Within r²SCAN, tetragonal ordered Hf0.5Zr4.5Zn (P4/mmm) is found to have a shear modulus μ of 44.0 GPa, a Young's modulus of 114 GPa, a Poisson's ratio ν of 0.30, a density of 7.30 g/cm³, a bulk modulus of 95.6 GPa and a universal anisotropy index A^U of 0.57.

Within r²SCAN, cubic PtBiBa2O6 (Fm-3m) is found to have a shear modulus μ of 67.1 GPa, a Young's modulus of 160 GPa, a Poisson's ratio ν of 0.19, a density of 8.57 g/cm³, a bulk modulus of 85.8 GPa and a universal anisotropy index A^U of 0.46.

Within r²SCAN, orthorhombic PdBa2O3 (Immm) is found to have a shear modulus μ of 47.1 GPa, a Young's modulus of 122 GPa, a Poisson's ratio ν of 0.29, a density of 6.78 g/cm³, a bulk modulus of 94.9 GPa and a universal anisotropy index A^U of 0.56.

Experimentally, Na2ZnSiO4 (Pc) has a density of 3.4 g/cm³ (single crystal). Na2ZnSiO4 (Pna21) was studied in r²SCAN, where its shear modulus μ equals 33.0 GPa, its Young's modulus equals 87.3 GPa, its Poisson's ratio ν equals 0.32, its density equals 3.37 g/cm³, its bulk modulus equals 76.0 GPa and its universal anisotropy index A^U equals 1.5.

Within r²SCAN, orthorhombic AlPt9Y2 (Cmmm) is found to have a shear modulus μ of 71.4 GPa, a Young's modulus of 191 GPa, a Poisson's ratio ν of 0.34, a density of 15.2 g/cm³, a bulk modulus of 195 GPa and a universal anisotropy index A^U of 0.47.

orthorhombic BiCu (Pmma) was studied in r²SCAN+rVV10, where its shear modulus μ equals 14.7 GPa, its Young's modulus equals 40.0 GPa, its Poisson's ratio ν equals 0.36, its density equals 10.4 g/cm³, its bulk modulus equals 41.6 GPa and its universal anisotropy index A^U equals 11.

Within r²SCAN+rVV10, triclinic BiTa6O30As5 (P1) is found to have a shear modulus μ of 54 GPa and a Young's modulus of 134 GPa.

Within r²SCAN+U, orthorhombic MnK2O4 (Pnma) is found to have a shear modulus μ of 14 GPa and a Young's modulus of 37 GPa.

Within r²SCAN+rVV10, Nb2TeSe3 (P3m1) is found to have a shear modulus μ of 24.7 GPa, a Young's modulus of 61.8 GPa, a Poisson's ratio ν of 0.25, a density of 6.44 g/cm³, a bulk modulus of 32.9 GPa and a universal anisotropy index A^U of 3.3.

Within r²SCAN, orthorhombic Ga4Zn4Sc3 (Immm) is found to have a shear modulus μ of 51.3 GPa, a Young's modulus of 129 GPa, a Poisson's ratio ν of 0.26, a density of 6.03 g/cm³, a bulk modulus of 86.4 GPa and a universal anisotropy index A^U of 1.1.

Within r²SCAN, tetragonal Pt3ZrCa2Ge4 (P-4m2) is found to have a shear modulus μ of 33.0 GPa, a Young's modulus of 90.0 GPa, a Poisson's ratio ν of 0.36, a density of 8.83 g/cm³, a bulk modulus of 110 GPa and a universal anisotropy index A^U of 0.08.

Within r²SCAN, orthorhombic KB4CN3 (Pmm2) is found to have a shear modulus μ of 59 GPa and a Young's modulus of 146 GPa.

Within r²SCAN, monoclinic Ga4LiNa3Si8O24 (P2) is found to have a shear modulus μ of 73 GPa and a Young's modulus of 183 GPa.

monoclinic KBCF6 (P2_1/c) was studied in r²SCAN, where its shear modulus μ equals 8.2 GPa, its Young's modulus equals 21.3 GPa, its Poisson's ratio ν equals 0.31, its density equals 2.45 g/cm³, its bulk modulus equals 18.3 GPa and its universal anisotropy index A^U equals 1.6.

Within GGA-PBEsol, triclinic MoWCu2O8 (P-1) is found to have a shear modulus μ of 51 GPa and a Young's modulus of 130 GPa.

Ba3CaAu4 (P4/mmm) was studied in r²SCAN, where its shear modulus μ equals 16.5 GPa, its Young's modulus equals 43.3 GPa, its Poisson's ratio ν equals 0.32, its density equals 8.71 g/cm³, its bulk modulus equals 39.4 GPa and its universal anisotropy index A^U equals 0.15.

Within r²SCAN, HoAu2 (I4/mmm) is found to have a shear modulus μ of 42.9 GPa, a Young's modulus of 114 GPa, a Poisson's ratio ν of 0.33, a density of 15.1 g/cm³, a bulk modulus of 112 GPa and a universal anisotropy index A^U of 0.86.

tetragonal InNb14Ti (P4/mmm) was studied in r²SCAN, where its shear modulus μ equals 38.8 GPa, its Young's modulus equals 108 GPa, its Poisson's ratio ν equals 0.39, its density equals 8.36 g/cm³, its bulk modulus equals 165 GPa and its universal anisotropy index A^U equals 0.46.

Within r²SCAN, rhombohedral Ni3Gd (R-3m) is found to have a shear modulus μ of 58.6 GPa, a Young's modulus of 154 GPa, a Poisson's ratio ν of 0.32, a density of 9.70 g/cm³, a bulk modulus of 139 GPa and a universal anisotropy index A^U of 0.19.

Within r²SCAN, tetragonal ZnRb3H5 (I4/mcm) is found to have a shear modulus μ of 10.7 GPa, a Young's modulus of 26.2 GPa, a Poisson's ratio ν of 0.22, a density of 3.05 g/cm³, a bulk modulus of 15.6 GPa and a universal anisotropy index A^U of 0.18.

tetragonal Ni2NbB2 (I4/mmm) was studied in r²SCAN, where its shear modulus μ equals 177 GPa, its Young's modulus equals 440 GPa, its Poisson's ratio ν equals 0.24, its density equals 7.98 g/cm³, its bulk modulus equals 284 GPa and its universal anisotropy index A^U equals 0.20.

orthorhombic MgP8N14 (Cmcm) was studied in r²SCAN, where its shear modulus μ equals 93.2 GPa, its Young's modulus equals 224 GPa, its Poisson's ratio ν equals 0.20, its density equals 3.16 g/cm³, its bulk modulus equals 124 GPa and its universal anisotropy index A^U equals 0.57.

Within r²SCAN+rVV10, orthorhombic PdBaS2 (Cmcm) is found to have a shear modulus μ of 22.2 GPa, a Young's modulus of 57.9 GPa, a Poisson's ratio ν of 0.30, a density of 5.05 g/cm³, a bulk modulus of 48.6 GPa and a universal anisotropy index A^U of 0.90.

tetragonal TcMoBa2O6 (P4/mmm) was studied in r²SCAN, where its shear modulus μ equals 101 GPa and its Young's modulus equals 255 GPa.